Calculated properties

Within r²SCAN+rVV10, C30H22Cl2N2O4Pt [P-1] is found to have an electron DOS effective mass of 4.9 m₀, a conduction band effective density of states Nc at 300 K of 2.7e+20 cm^-3, an energy of the next conduction band above the lowest one of 0.01 eV, a hole density-of-states effective mass of 23 m₀, a hole effective density of states (Nv) at 300 K of 2.7e+21 cm^-3 and an energy separation between the two highest valence bands of 0.40 eV.
Within r2SCAN, Co2GaSbTa2 [I-42d, No. 122] is found to have an electron DOS effective mass of 2.1 m₀, a conduction band effective density of states Nc at 300 K of 7.7e+19 cm^-3, an energy of the next conduction band above the lowest one of 0.00 eV, an effective mass (holes) of 1.0 m₀, a hole density-of-states effective mass of 1.8 m₀ and a hole effective density of states (Nv) at 300 K of 6.1e+19 cm^-3.
Br7In3Np [Cm, No. 8] was studied in r²SCAN+rVV10, where its electron DOS effective mass equals 7.1 m₀, its conduction band effective density of states Nc at 300 K equals 4.8e+20 cm^-3, its splitting between the lowest CB and the next like-spin CB equals 0.01 eV, its opposite-spin CB edge relative to the overall CB minimum equals 0.93 eV, its effective mass (holes) equals 0.91 m₀ and its hole density-of-states effective mass equals 0.59 m₀.
Br8RbTl3 [C2/m, No. 12] was studied in r²SCAN+rVV10, where its electron DOS effective mass equals 2.4 m₀, its conduction band effective density of states Nc at 300 K equals 9.5e+19 cm^-3, its energy of the next conduction band above the lowest one equals 0.01 eV, its effective mass (holes) equals 1.9 m₀, its hole density-of-states effective mass equals 3.2 m₀ and its hole effective density of states (Nv) at 300 K equals 1.4e+20 cm^-3.
Within r2SCAN, B5F3Ga6O15 [P6_3/m, No. 176] is found to have an electron DOS effective mass of 0.46 m₀, a conduction band effective density of states Nc at 300 K of 7.9e+18 cm^-3, an energy of the next conduction band above the lowest one of 1.60 eV, an effective mass (holes) of 8.2 m₀, a hole density-of-states effective mass of 12 m₀ and a hole effective density of states (Nv) at 300 K of 1.1e+21 cm^-3.
Within r2SCAN, IO6SrTl [P312, No. 149] is found to have an electron DOS effective mass of 0.45 m₀, a conduction band effective density of states Nc at 300 K of 7.7e+18 cm^-3, an energy of the next conduction band above the lowest one of 2.47 eV, an effective mass (holes) of 10 m₀, a hole density-of-states effective mass of 16 m₀ and a hole effective density of states (Nv) at 300 K of 1.7e+21 cm^-3.
Within r2SCAN, Cs2HfO12W3 [C2, No. 5] is found to have an electron DOS effective mass of 5.4 m₀, a conduction band effective density of states Nc at 300 K of 3.1e+20 cm^-3, an energy of the next conduction band above the lowest one of 0.54 eV, an effective mass (holes) of 3.7 m₀, a hole density-of-states effective mass of 8.1 m₀ and a hole effective density of states (Nv) at 300 K of 5.7e+20 cm^-3.
IrSbTe [P2_13, No. 198] was studied in r2SCAN, where its electron DOS effective mass equals 1.0 m₀, its conduction band effective density of states Nc at 300 K equals 2.7e+19 cm^-3, its energy of the next conduction band above the lowest one equals 0.24 eV, its effective mass (holes) equals 0.32 m₀, its hole density-of-states effective mass equals 1.8 m₀ and its hole effective density of states (Nv) at 300 K equals 6.3e+19 cm^-3.
Within r2SCAN, La2O7Ti2 [C2/m, No. 12] is found to have an electron DOS effective mass of 8.7 m₀, a conduction band effective density of states Nc at 300 K of 6.4e+20 cm^-3, an energy of the next conduction band above the lowest one of 0.00 eV, an effective mass (holes) of 2.6 m₀, a hole density-of-states effective mass of 4.1 m₀ and a hole effective density of states (Nv) at 300 K of 2.1e+20 cm^-3.
H2O4Se [P2_12_12_1, No. 19] was studied in r²SCAN+rVV10, where its electron DOS effective mass equals 0.62 m₀, its conduction band effective density of states Nc at 300 K equals 1.2e+19 cm^-3, its energy of the next conduction band above the lowest one equals 1.13 eV, its effective mass (holes) equals 7.2 m₀, its hole density-of-states effective mass equals 11 m₀ and its hole effective density of states (Nv) at 300 K equals 8.8e+20 cm^-3.
GeO4Sr2 [Pna2_1, No. 33] was studied in r2SCAN, where its electron DOS effective mass equals 0.42 m₀, its conduction band effective density of states Nc at 300 K equals 6.8e+18 cm^-3, its energy of the next conduction band above the lowest one equals 0.70 eV, its effective mass (holes) equals 8.3 m₀, its hole density-of-states effective mass equals 12 m₀ and its hole effective density of states (Nv) at 300 K equals 1.1e+21 cm^-3.
Within r2SCAN, ZnMoO4·H2O [C2/c, No. 15] is found to have an electron DOS effective mass of 1.5 m₀, a conduction band effective density of states Nc at 300 K of 4.8e+19 cm^-3, an energy of the next conduction band above the lowest one of 0.39 eV, an effective mass (holes) of 3.2 m₀, a hole density-of-states effective mass of 5.6 m₀ and a hole effective density of states (Nv) at 300 K of 3.3e+20 cm^-3.
Within r2SCAN, Cr2K2NiSe6 [C2/m, No. 12] is found to have an electron DOS effective mass of 6.7 m₀, a conduction band effective density of states Nc at 300 K of 4.4e+20 cm^-3, a splitting between the lowest CB and the next like-spin CB of 0.00 eV, an effective mass (holes) of 0.93 m₀, a hole density-of-states effective mass of 1.9 m₀ and a hole effective density of states (Nv) at 300 K of 6.4e+19 cm^-3.
Cl6KPuRb [P-31c, No. 163] was studied in r²SCAN+rVV10, where its electron DOS effective mass equals 18 m₀, its conduction band effective density of states Nc at 300 K equals 2e+21 cm^-3, its splitting between the lowest CB and the next like-spin CB equals 0.00 eV, its opposite-spin CB edge relative to the overall CB minimum equals 1.02 eV, its effective mass (holes) equals 14 m₀ and its hole density-of-states effective mass equals 6.3 m₀.
Within r2SCAN, As2KO7Rh [P-1, No. 2] is found to have an electron DOS effective mass of 3.1 m₀, a conduction band effective density of states Nc at 300 K of 1.4e+20 cm^-3, an energy of the next conduction band above the lowest one of 0.19 eV, an effective mass (holes) of 5.4 m₀, a hole density-of-states effective mass of 5.4 m₀ and a hole effective density of states (Nv) at 300 K of 3.2e+20 cm^-3.
Within r2SCAN, B2CsH8Rb [P-3m1, No. 164] is found to have an electron DOS effective mass of 1.4 m₀, a conduction band effective density of states Nc at 300 K of 4.2e+19 cm^-3, an energy of the next conduction band above the lowest one of 0.43 eV, an effective mass (holes) of 6.8 m₀, a hole density-of-states effective mass of 13 m₀ and a hole effective density of states (Nv) at 300 K of 1.2e+21 cm^-3.
Within r2SCAN, pyrite-type GeN2 is found to have an electron DOS effective mass of 2.2 m₀, a conduction band effective density of states Nc at 300 K of 8.2e+19 cm^-3, an energy of the next conduction band above the lowest one of 1.09 eV, an effective mass (holes) of 0.56 m₀, a hole density-of-states effective mass of 2.2 m₀ and a hole effective density of states (Nv) at 300 K of 8.3e+19 cm^-3.
GaMnO5Sr2 [Fmmm, No. 69] was studied in r²SCAN+U, where its electron DOS effective mass equals 1.6 m₀, its conduction band effective density of states Nc at 300 K equals 4.9e+19 cm^-3, its splitting between the lowest CB and the next like-spin CB equals 1.95 eV, its effective mass (holes) equals 2.0 m₀, its hole density-of-states effective mass equals 3.5 m₀ and its hole effective density of states (Nv) at 300 K equals 1.6e+20 cm^-3.
Within r²SCAN+U, CoNiO7P2 [C2, No. 5] is found to have an electron DOS effective mass of 18 m₀, a conduction band effective density of states Nc at 300 K of 1.9e+21 cm^-3, a splitting between the lowest CB and the next like-spin CB of 0.20 eV, an effective mass (holes) of 19 m₀, a hole density-of-states effective mass of 18 m₀ and a hole effective density of states (Nv) at 300 K of 1.9e+21 cm^-3.
Within r2SCAN, MnPaP2N6 [C2/c] is found to have an electron DOS effective mass of 3.9 m₀, a conduction band effective density of states Nc at 300 K of 1.9e+20 cm^-3, a splitting between the lowest CB and the next like-spin CB of 0.38 eV, an effective mass (holes) of 6.0 m₀, a hole density-of-states effective mass of 7.5 m₀ and a hole effective density of states (Nv) at 300 K of 5.2e+20 cm^-3.
BiTaO4 [C2/c] was studied in r2SCAN, where its electron DOS effective mass equals 2.6 m₀, its conduction band effective density of states Nc at 300 K equals 1e+20 cm^-3, its energy of the next conduction band above the lowest one equals 0.91 eV, its effective mass (holes) equals 1.2 m₀, its hole density-of-states effective mass equals 3.0 m₀ and its hole effective density of states (Nv) at 300 K equals 1.3e+20 cm^-3.
C9H10BrIO [P-1] was studied in r²SCAN+rVV10, where its electron DOS effective mass equals 9.9 m₀, its conduction band effective density of states Nc at 300 K equals 7.8e+20 cm^-3, its energy of the next conduction band above the lowest one equals 0.24 eV, its effective mass (holes) equals 5.3 m₀, its hole density-of-states effective mass equals 6.0 m₀ and its hole effective density of states (Nv) at 300 K equals 3.7e+20 cm^-3.
Within r2SCAN, Na7O2Br3 [I4/mmm] is found to have an electron DOS effective mass of 0.34 m₀, a conduction band effective density of states Nc at 300 K of 5e+18 cm^-3, an energy of the next conduction band above the lowest one of 1.32 eV, an effective mass (holes) of 6.3 m₀, a hole density-of-states effective mass of 9.0 m₀ and a hole effective density of states (Nv) at 300 K of 6.7e+20 cm^-3.
Within r²SCAN+rVV10, C11H14N2OS [P-1, No. 2] is found to have an electron DOS effective mass of 10 m₀, a conduction band effective density of states Nc at 300 K of 8.5e+20 cm^-3, an energy of the next conduction band above the lowest one of 0.04 eV, an effective mass (holes) of 8.5 m₀, a hole density-of-states effective mass of 7.1 m₀ and a hole effective density of states (Nv) at 300 K of 4.8e+20 cm^-3.
Br6ISeTa3 [P3m1, No. 156] was studied in r²SCAN+rVV10, where its electron DOS effective mass equals 6.1 m₀, its conduction band effective density of states Nc at 300 K equals 3.7e+20 cm^-3, its energy of the next conduction band above the lowest one equals 0.93 eV, its effective mass (holes) equals 6.3 m₀, its hole density-of-states effective mass equals 11 m₀ and its hole effective density of states (Nv) at 300 K equals 8.7e+20 cm^-3.
Within r2SCAN, As2CaCd2 [P-3m1, No. 164] is found to have an electron DOS effective mass of 0.096 m₀, a conduction band effective density of states Nc at 300 K of 7.5e+17 cm^-3, an energy of the next conduction band above the lowest one of 0.28 eV, an effective mass (holes) of 0.39 m₀, a hole density-of-states effective mass of 0.75 m₀ and a hole effective density of states (Nv) at 300 K of 1.6e+19 cm^-3.
K3La3CeSe8 [R-3m] was studied in r²SCAN+rVV10, where its electron DOS effective mass equals 29 m₀, its conduction band effective density of states Nc at 300 K equals 3.8e+21 cm^-3, its energy of the next conduction band above the lowest one equals 0.15 eV, its effective mass (holes) equals 2.7 m₀, its hole density-of-states effective mass equals 6.5 m₀ and its hole effective density of states (Nv) at 300 K equals 4.2e+20 cm^-3.
As2Ba3P [P-62m, No. 189] was studied in r²SCAN+rVV10, where its electron DOS effective mass equals 0.45 m₀, its conduction band effective density of states Nc at 300 K equals 7.6e+18 cm^-3, its energy of the next conduction band above the lowest one equals 0.61 eV, its effective mass (holes) equals 1.5 m₀, its hole density-of-states effective mass equals 2.2 m₀ and its hole effective density of states (Nv) at 300 K equals 8.2e+19 cm^-3.
Within r2SCAN, Ba4O10Sn3 [Cmce, No. 64] is found to have an electron DOS effective mass of 0.40 m₀, a conduction band effective density of states Nc at 300 K of 6.4e+18 cm^-3, an energy of the next conduction band above the lowest one of 0.76 eV, an effective mass (holes) of 4.7 m₀, a hole density-of-states effective mass of 7.9 m₀ and a hole effective density of states (Nv) at 300 K of 5.6e+20 cm^-3.
La2OSe2 [P2_1/c, No. 14] was studied in r2SCAN, where its electron DOS effective mass equals 4.6 m₀, its conduction band effective density of states Nc at 300 K equals 2.4e+20 cm^-3, its energy of the next conduction band above the lowest one equals 0.00 eV, its effective mass (holes) equals 1.3 m₀, its hole density-of-states effective mass equals 2.6 m₀ and its hole effective density of states (Nv) at 300 K equals 1.1e+20 cm^-3.
Within r2SCAN, Gd2O2Se [P-3m1, No. 164] is found to have an electron DOS effective mass of 0.90 m₀, a conduction band effective density of states Nc at 300 K of 2.2e+19 cm^-3, a splitting between the lowest CB and the next like-spin CB of 0.50 eV, an effective mass (holes) of 0.88 m₀, a hole density-of-states effective mass of 2.1 m₀ and a hole effective density of states (Nv) at 300 K of 7.8e+19 cm^-3.
Li3NdSe3 [R-3, No. 148] was studied in r2SCAN, where its electron DOS effective mass equals 3.3 m₀, its conduction band effective density of states Nc at 300 K equals 1.5e+20 cm^-3, its energy of the next conduction band above the lowest one equals 0.14 eV, its effective mass (holes) equals 0.86 m₀, its hole density-of-states effective mass equals 1.1 m₀ and its hole effective density of states (Nv) at 300 K equals 2.8e+19 cm^-3.